Simulation summary

- CsTlUCl6 in P-31c: r2SCAN+U mean Bader basin volume (Cs) 41.1 Å³, mean Bader basin volume (Tl) 34.4 Å³, mean Bader basin volume (U) 19.1 Å³, mean Bader basin volume (Cl) 35.4 Å³
- monoclinic CrPdPt$_3$ in C2/m, No. 12: r2SCAN meta-GGA mean Bader basin volume (Cr) 9.8 Å³, mean Bader basin volume (Pd) 14.1 Å³, mean Bader basin volume (Pt) 16.8 Å³
- Ca1 Ni1 O7 P2 in P-1: r2SCAN+U mean Bader basin volume (Ca) 12.2 Å³, mean Bader basin volume (Ni) 9.3 Å³, mean Bader basin volume (P) 2.7 Å³, mean Bader basin volume (O) 13.9 Å³
- monoclinic C$_{12}$H$_8$N$_2$O$_4$Pd in P2$_1$/c, No. 14: r2SCAN+rVV10 mean Bader basin volume (N) 11.2 Å³, mean Bader basin volume (H) 5.6 Å³, mean Bader basin volume (Pd) 18.0 Å³, mean Bader basin volume (C) 9.0 Å³, mean Bader basin volume (O) 16.5 Å³
- tetragonal CaCuBi$_2$ in P4/nmm, No. 129: r2SCAN+rVV10 mean Bader basin volume (Ca) 14.6 Å³, mean Bader basin volume (Cu) 16.9 Å³, mean Bader basin volume (Bi) 34.8 Å³
- tetragonal LaAgSb$_2$ in P4/nmm, No. 129: r2SCAN+rVV10 mean Bader basin volume (La) 22.9 Å³, mean Bader basin volume (Ag) 20.3 Å³, mean Bader basin volume (Sb) 31.2 Å³
- orthorhombic La$_3$Ni$_3$Ge$_2$ in Cmcm, No. 63: r2SCAN meta-GGA mean Bader basin volume (La) 23.5 Å³, mean Bader basin volume (Ni) 20.0 Å³, mean Bader basin volume (Ge) 23.4 Å³
- orthorhombic Sr$_2$Pt$_2$Ga in Immm, No. 71: r2SCAN meta-GGA mean Bader basin volume (Sr) 19.4 Å³, mean Bader basin volume (Pt) 29.3 Å³, mean Bader basin volume (Ga) 21.2 Å³
- SrAcNpN4 in I4mm: r2SCAN meta-GGA mean Bader basin volume (Sr) 17.9 Å³, mean Bader basin volume (Ac) 23.3 Å³, mean Bader basin volume (Np) 13.5 Å³, mean Bader basin volume (N) 15.7 Å³
- rhombohedral BiFeO$_3$ in R3m, No. 160: r2SCAN+U mean Bader basin volume (Bi) 19.2 Å³, mean Bader basin volume (Fe) 7.6 Å³, mean Bader basin volume (O) 12.7 Å³
- orthorhombic YCo$_3$ in Cmcm, No. 63: r2SCAN meta-GGA mean Bader basin volume (Y) 14.4 Å³, mean Bader basin volume (Co) 14.8 Å³
- pentlandite-type Co$_8$RhS$_8$: r2SCAN meta-GGA mean Bader basin volume (Co) 10.5 Å³, mean Bader basin volume (Rh) 14.8 Å³, mean Bader basin volume (S) 17.3 Å³
- monoclinic MnPt$_2$Te$_6$ in C2/m, No. 12: r2SCAN+rVV10 mean Bader basin volume (Mn) 12.5 Å³, mean Bader basin volume (Pt) 20.3 Å³, mean Bader basin volume (Te) 31.9 Å³
- Be3(AsO4)2 in C2/c: r2SCAN meta-GGA mean Bader basin volume (Be) 1.4 Å³, mean Bader basin volume (As) 7.3 Å³, mean Bader basin volume (O) 14.9 Å³
- NiPt6Si2 in C2/m: r2SCAN meta-GGA mean Bader basin volume (Ni) 9.3 Å³, mean Bader basin volume (Pt) 17.2 Å³, mean Bader basin volume (Si) 7.8 Å³
- monoclinic In$_3$AsSe$_3$ in Cm, No. 8: r2SCAN+rVV10 mean Bader basin volume (In) 21.7 Å³, mean Bader basin volume (As) 31.8 Å³, mean Bader basin volume (Se) 35.8 Å³
- C10H32CuN2O14P4 in P-1: r2SCAN+rVV10 mean Bader basin volume (N) 11.5 Å³, mean Bader basin volume (H) 4.8 Å³, mean Bader basin volume (Cu) 9.8 Å³, mean Bader basin volume (C) 8.7 Å³, mean Bader basin volume (P) 3.4 Å³, mean Bader basin volume (O) 16.6 Å³
- orthorhombic Na$_2$AgAlP$_2$ in Ibam, No. 72: r2SCAN meta-GGA mean Bader basin volume (Na) 9.9 Å³, mean Bader basin volume (Ag) 20.2 Å³, mean Bader basin volume (Al) 6.0 Å³, mean Bader basin volume (P) 35.8 Å³
- rhombohedral Sc$_4$Ir$_2$ZnGa in R-3m, No. 166: r2SCAN meta-GGA mean Bader basin volume (Sc) 10.5 Å³, mean Bader basin volume (Ir) 29.2 Å³, mean Bader basin volume (Zn) 18.4 Å³, mean Bader basin volume (Ga) 20.5 Å³
- ScTiAs in P4/nmm: r2SCAN meta-GGA mean Bader basin volume (Sc) 12.1 Å³, mean Bader basin volume (Ti) 13.7 Å³, mean Bader basin volume (As) 27.7 Å³
- tetragonal Ra$_2$NiF$_6$ in I4/mmm, No. 139: r2SCAN+U mean Bader basin volume (Ra) 26.0 Å³, mean Bader basin volume (Ni) 8.7 Å³, mean Bader basin volume (F) 13.6 Å³
- tetragonal Sc$_2$HfAs$_3$ in I4/mmm, No. 139: r2SCAN meta-GGA mean Bader basin volume (Sc) 11.0 Å³, mean Bader basin volume (Hf) 14.2 Å³, mean Bader basin volume (As) 28.2 Å³
- tetragonal Ba$_5$In in P4/mmm, No. 123: r2SCAN meta-GGA mean Bader basin volume (Ba) 57.9 Å³, mean Bader basin volume (In) 55.9 Å³
- KAsH in C2/m: r2SCAN meta-GGA mean Bader basin volume (K) 22.4 Å³, mean Bader basin volume (As) 37.3 Å³, mean Bader basin volume (H) 10.3 Å³